{"compound": "ZnGa3ON3", "space_group": "P1", "system": "electrons", "method": "HSE06+SOC", "(S²σ/τ)_max at T = 300 K [×10¹⁰ W/(m K² s)]": 1.9, "(S²σ/τ)_max at T = 600 K [×10¹⁰ W/(m K² s)]": 5.2, "(S²σ/τ)_max at T = 900 K [×10¹⁰ W/(m K² s)]": 9.3}
{"compound": "SrB12H12", "space_group": "P31c, trigonal", "system": "CB electrons", "method": "HSE06+SOC", "(S²σ/τ)_max at T = 300 K [×10¹⁰ W/(m K² s)]": 9.5, "(S²σ/τ)_max at T = 600 K [×10¹⁰ W/(m K² s)]": 19, "(S²σ/τ)_max at T = 900 K [×10¹⁰ W/(m K² s)]": 24}
{"compound": "chalcopyrite ZnGeAs2", "system": "CB electrons", "method": "HSE06+SOC", "(S²σ/τ)_max at T = 300 K [×10¹⁰ W/(m K² s)]": 11, "(S²σ/τ)_max at T = 600 K [×10¹⁰ W/(m K² s)]": 40, "(S²σ/τ)_max at T = 900 K [×10¹⁰ W/(m K² s)]": 78}
{"compound": "NaP15", "space_group": "P-1, triclinic", "system": "CB electrons", "method": "r2SCAN+SOC", "(S²σ/τ)_max at T = 300 K [×10¹⁰ W/(m K² s)]": 7.9, "(S²σ/τ)_max at T = 600 K [×10¹⁰ W/(m K² s)]": 17, "(S²σ/τ)_max at T = 900 K [×10¹⁰ W/(m K² s)]": 25}
{"compound": "HgC4N2H4Cl2", "space_group": "C2/m", "system": "holes", "method": "HSE06+SOC", "(S²σ/τ)_max at T = 300 K [×10¹⁰ W/(m K² s)]": 18, "(S²σ/τ)_max at T = 600 K [×10¹⁰ W/(m K² s)]": 42, "(S²σ/τ)_max at T = 900 K [×10¹⁰ W/(m K² s)]": 56}
{"compound": "Ag2SnGeS4", "space_group": "Pmn21", "system": "electrons", "method": "HSE06+SOC", "maximum S²σ/τ at 300 K for abs(S) ≥ 100 μV/K [×10¹⁰ W/(m K² s)]": 18}
{"compound": "ScAs3S6", "space_group": "P21/m", "system": "holes", "method": "r2SCAN+SOC", "remark": "The undoped crystal's own electrons and holes change the coefficient by 10 μV/K or more up to 10¹⁸ per cm³ at 600 K and up to 10¹⁹ at 900 K, and the second set's often at heavier doping and lower temperature too. Those values, of which some even have their sign reversed, hang on the gap, and on giving electrons and holes the same relaxation time. r2SCAN usually makes a gap too narrow. HSE06 gives these bands a gap of 1.25 eV", "(S²σ/τ)_max at T = 300 K [×10¹⁰ W/(m K² s)]": 6.1, "(S²σ/τ)_max at T = 600 K [×10¹⁰ W/(m K² s)]": 10, "(S²σ/τ)_max at T = 900 K [×10¹⁰ W/(m K² s)]": 13}
{"compound": "ScIrGe", "space_group": "Pnma", "system": "electrons", "method": "HSE06+SOC", "(S²σ/τ)_max at T = 300 K [×10¹⁰ W/(m K² s)]": 8.9, "(S²σ/τ)_max at T = 600 K [×10¹⁰ W/(m K² s)]": 24, "(S²σ/τ)_max at T = 900 K [×10¹⁰ W/(m K² s)]": 27}